DFT results

Mn3AlSi2 in P4mm by r2SCAN meta-GGA => density 4.97 g cm⁻³, E_coh per atom 4.01 eV/atom, D(EF) 0.576 per eV per atom
BaPdSb₂ in Cmcm, No. 63 by WC (remark: doubtful) => density of states within about 0.2 eV of the Fermi energy 0.316 states/eV per atom
CeCuSTe in P2₁/c, No. 14 by r2SCAN meta-GGA => μ_0M_s 0.13 T
Au₂BrI, chlorine dopant on an iodine site (Cl(I)) in a sheet, 1 in 9 by MS2 (remark: doubtful) => ionization potential (IP) 4.96 eV